Simulation summary

formula & space group & system & theory & remark & result \\
\hline
trigonal SSe3Sn3Te2 & P3m1, No. 156 & constrained to the Zr3SSe3Te2 lattice & rVV10 & - & lowest Γ-point phonon frequency excluding acoustic modes (imaginary reported as negative) 19.68 cm^-1 \\
monoclinic B2Ba2ClGdO6 & P21/m, No. 11 & - & r2SCAN & - & average on-site IFC (Ba) 89 N/m; average on-site IFC (Gd) 246 N/m; average on-site IFC (B) 617 N/m; average on-site IFC (O) 296 N/m; average on-site IFC (Cl) 35 N/m \\
K3Y3SnS8 & R-3m & - & r2SCAN+rVV10 & - & mean K Bader volume 21.3 Å^3; mean Y Bader volume 14.4 Å^3; mean Sn Bader volume 15.1 Å^3; mean S Bader volume 33.3 Å^3 \\
rhombohedral Ag3AsS3 & R3c, No. 161 & - & r2SCAN & - & powder d_eff 14.5 pm/V; largest nonlinear optical coefficient d with fundamental and second harmonic polarised in the same direction 20.2 pm/V; Miller's delta 0.053 pm/V \\
CuCdAlS3 & Cm & - & r2SCAN & - & E_f -0.89 eV/atom \\
cubic Ca4Ir & Pm-3m, No. 221 & neutral Ir monovacancy, 40-atom supercell, Ca-rich conditions & mBEEF & doubtful: it includes the strain energy of another functional's geometry & formation energy -0.28 eV \\
orthorhombic K2PdS2 & Immm, No. 71 & - & PET-OMAD-S (machine-learned potential) & - & polycrystalline shear modulus in the Voigt-Reuss-Hill approximation 18.98 GPa; VRH Young's modulus 48.34 GPa; polycrystalline Poisson's ratio ν (Hill average) 0.273; longitudinal wave velocity of the polycrystalline aggregate 4.162 km s⁻¹; polycrystalline shear wave velocity 2.325 km s⁻¹; Debye temperature Θ_D from the average sound velocity 268.9 K \\
YZrSb & I4/mmm & (101) surface, ending in half a plane of Y over Sb & r2SCAN+rVV10 & - & work function φ 3.69 eV \\
trigonal Br3H2IY2 & P3m1, No. 156 & - & r2SCAN+rVV10 & - & E_above_hull 6 meV/atom; cohesive energy per atom 4.07 eV/atom; D_calc 4.89 g/cm3; E_form (SOC) -1.655 eV/atom \\
trigonal Br6RbYZn & P312, No. 149 & - & r2SCAN + SOC & - & magnitude of the valence-band spin splitting 22 meV; valence-band spin-splitting constant 0.10 eV Å; spin splitting Δ_CB 0.00 meV \\
Au4CaSc & - & slab model of the (110) surface, thickness ≈ 10 Å, Pd substituted for the outermost Au & vdW-DF & - & work function φ 3.07 eV \\
monoclinic IrLi2Se5Te & P21/c, No. 14 & - & r2SCAN+rVV10 & - & cell volume per atom 21.0 Å³ per atom \\
tetragonal La2Ni4Sn3Zn & P-4m2, No. 115 & - & r2SCAN & - & electric field gradient V_zz at La -2.79 ×10²¹ V/m²; lanthanum electric field gradient (EFG) asymmetry parameter 0.09; La quadrupolar coupling constant C_Q (absolute value) 13.9 MHz; highest nuclear quadrupole resonance frequency of lanthanum 2.97 MHz; electric field gradient V_zz at Zn 3.49 ×10²¹ V/m²; zinc electric field gradient (EFG) asymmetry parameter 0.00 \\
orthorhombic GeSe2Sn & Pmc21, No. 26 & - & r2SCAN & - & refractive index for light polarized along the a axis 3.868; n (E ∥ b) 3.663; index of refraction for c-polarized light 3.773 \\
MoFe4Al3 & P4/mmm & neutral Al vacancy, site 1d at 0.5 0.5 0.5, Al-rich & r2SCAN & ends as Fe on Al's site beside a vacancy of Fe & formation energy of the unrelaxed defect 2.37 eV; change in net magnetic moment 0.2 μ_B \\
tetragonal F2Ra2Se & I4/mmm, No. 139 & - & SOGGA & - & cell volume per atom 25.3 Å³ per atom \\
hexagonal Al7Mn3Sc3Si5 & P63/mmc, No. 194 & - & r2SCAN & - & average imaginary part of the interband relative permittivity (800–2500 nm) 37 \\
tetragonal CdGa4MnSe8 & P-4, No. 81 & - & r2SCAN+rVV10 & - & maximum atomic magnetic moment μ_max 4.30 μ_B; volume magnetization μ_0M 0.00 T; energy by which FM order is favored over the best competing order -6 meV per magnetic atom \\
orthorhombic Ho3Ir & Pnma, No. 62 & - & r2SCAN & - & unscreened Drude ħω_p 1.92 eV; unscreened plasma energy (minimum over polarisation directions) 1.85 eV; lowest plasmon energy 13.39 eV; quasi-static Q_LSPR (−ε_1/ε_2) at 633 nm 0.07; solar absorptance of an opaque sample 45 %; VLT (10 nm film) 30 % \\
EuBiSb & Cmcm & - & r2SCAN+rVV10 & - & 5d-projected electron count per Eu site in the occupied bands 1.8; 4f-projected electron count per Eu site in the occupied bands 6.8; band center ε_4f − E_F of occupied Eu states -0.44 eV; 6s-projected electron count per Bi site in the occupied bands 1.7; band center ε_6s − E_F of occupied Bi states -10.79 eV; 6p-projected electron count per Bi site in the occupied bands 3.2 \\
hexagonal IrMn3 & P63/mmc, No. 194 & - & r2SCAN & - & C11 220 GPa; C12 128 GPa; C13 62.2 GPa; C33 278 GPa; C44 46.4 GPa \\
stannite CuInS4Zn2 & - & - & full matrix elements in PBEsol, on HSE06's bands & - & electron mobility calculated with full electron–phonon matrix elements 640 cm²/Vs \\
tetradymite (Bi14S8Te13) & - & Mo atom occupying a Bi lattice site & the study of a defect in HSE06 (with r2SCAN+rVV10's lattice and size correction) & - & donor ionisation energy E_C − E_D calculated with HSE06 0.67 eV; depth of the deepest CTL from the closest band edge (HSE06 hybrid functional) 0.16 eV \\
YTa2Co9 & R-3m & - & r2SCAN & - & net magnetic moment μ 1.15 μB per atom \\
orthorhombic CeCoSi2 & Cmcm, No. 63 & - & r2SCAN & - & cell volume per atom 16.6 Å³ per atom \\
Hf4S4Se6Zr & - & Sb atom occupying a Se lattice site (site 4 of 6) in a sheet, x_Sb = 8.33% & r2SCAN & - & theoretical HOMO-LUMO gap 0.000 eV \\
β-Ga2O3 & C2/m & Be on Ga's site next to N on O's site & PBE0 & - & association energy (positive if bound) for Be_Ga^{-} + N_O^{0} → (Be_Ga–N_O)^{-} -0.10 eV; association energy (positive if bound) for Be_Ga^{-} + N_O^{-} → (Be_Ga–N_O)^{2-} -0.95 eV \\
hexagonal CaOSeZn & P63mc, No. 186 & - & r2SCAN & - & theoretical lowest direct bandgap 2.72 eV \\
TiMo2N4 & Pbcn & - & the RPA on formation and cohesion (on r2SCAN's orbitals) & from hcp Ti & RPA energy of formation ΔE_f -0.85 eV/atom \\
amorphous Fe61P23Ti9B7 & - & - & r2SCAN & a learned potential made the glass & material density 6.51 g/cm3 \\
trigonal Cu2P2Zr & P-3m1, No. 164 & - & LDA & - & mean density of states in a window of roughly ±0.2 eV centred on E_F 0.141 states/eV per atom \\
rhombohedral InS & R-3m, No. 166 & under biaxial strain of -1% in the (0001) plane & LDA & - & total energy per atom referenced to zero strain 1.483 meV/atom; half-trace of the in-plane stress tensor (compression negative) -0.965 GPa \\